Simulation summary

Cs₂F₆Zr [P-3m1] by r2SCAN → computed hydrostatic band-gap deformation potential (∂Eg/∂ ln V) -0.16 eV, hydrostatic pressure coefficient of Eg 6.7 meV per GPa, computed volume deformation potential of the minimum direct band gap -0.32 eV
AlHO₂ [Pmn2₁] by a switching path (energies and Berry phases in r²SCAN+rVV10) → intrinsic coercive field 20.4 MV/cm
HgBe2P2 [P-3m1] by r2SCAN → density ρ 5.974 g/cm3, avg. NN distance rNN 2.347 Å, unit-cell parameter a 3.667 Å, c 6.695 Å, average nearest-neighbor distance at the 6-coordinate Hg site 2.843 Å
F₆HgPb [R-3] by PBE → cell volume per atom 18.1 Å³/atom
CsCuTe [Cmcm] by r2SCAN → density ρ 4.37 g/cm3, energy above the lowest-energy combination of other phases 106 meV per atom, energy of cohesion 2.92 eV atom⁻¹
Au₅Hg₂MgPr₂ [R-3m] by r2SCAN → cell volume per atom 22.3 Å³/atom
AuCd [P-3] by r2SCAN → density ρ 13.64 g/cm3, energy above the lowest-energy combination of other phases -1 meV per atom, energy of cohesion 2.46 eV atom⁻¹, density of states at the Fermi energy 0.21 per eV per atom; vs measured: AuCd (trigonal, P31m): density 14.02 g/cm³ (298 K, X-ray density, X-ray diffraction)
NbTaMo2 [Fm-3m] by PBEsol → bulk resistivity at room temperature 4.2 uOhm cm
In2PAs [I-42d] by GFN1-xTB (tight binding) → shear modulus (VRH average) 18.98 GPa, Young's modulus (Voigt–Reuss–Hill average) 51.48 GPa, elastic stiffness constant C11 76.20 GPa, elastic stiffness constant C12 50.97 GPa, elastic stiffness constant C13 51.50 GPa, elastic stiffness constant C33 76.11 GPa
Ca2TaO4 [Pbca] by r²SCAN+rVV10 (remark: the magnetic order is undecided) → net spin moment 0.11 μB per atom
Si: silicon with 1 F, 1 Sb and 1 Si added, structure 2a0006 by r2SCAN → net change in energy since the start -0.25 eV
KNiO₂ [Cmcm] by r²SCAN+rVV10 → cell volume per atom 16.7 Å³/atom
CrLiO₄Ti [Imma] by r²SCAN+U → density ρ 3.94 g/cm3, energy above the lowest-energy combination of other phases -6 meV per atom
Na2Li4S3 [P4/nmm] by r²SCAN+rVV10 → cell volume per atom 16.5 Å³/atom
0.65 µm Ga₄As₃P film with a doping density of 1 × 10^15 cm^-3 by VASP (mBJ) (remark: an upper limit) → log₁₀ of the tunnelling current density Jt at the breakdown voltage -20 A/cm²
CdTe with 20% ZnTe, doped with 10^17.4 cm⁻³ As, grown at 520 °C with anion share 0.2 by our DFT code (r²SCAN) → log10 of the hole concentration in cm⁻³ 17.33, μ − μ_sat -0.606 eV
WMoSeTe3 [P3m1], neutral O interstitial, 24-atom cell, from the pure elements by PBE (remark: doubtful: it includes the strain energy of another functional's geometry) → energy of formation 1.19 eV
BaIn₂La₅ [P4/mmm] by r²SCAN+rVV10 → ΔEf -0.32 eV atom⁻¹
Na2PbI4 [I4/mmm] by r²SCAN+rVV10 → net spin moment 0.00 μB per atom
O₃RbTe [Fm-3m] by r2SCAN → density ρ 6.17 g/cm3, energy above the lowest-energy combination of other phases 138 meV per atom, energy of cohesion 3.58 eV atom⁻¹
hcp Y [P63/mmc], at 2 GPa by PBEsol → elastic Debye temperature θD 248.7 K; vs measured: Y (P63/mmc) at ambient pressure: Debye temperature 218 K
LaLu3O6 [P21/m] by HSE06 → computed bandgap energy 4.07 eV
YBi2MnO8 [C2/m] by r2SCAN → computed bandgap energy 0.81 eV
BiO(HCO₂) [Cmme] by r2SCAN → density ρ 5.77 g/cm3, energy above the lowest-energy combination of other phases 186 meV per atom, energy of cohesion 4.49 eV atom⁻¹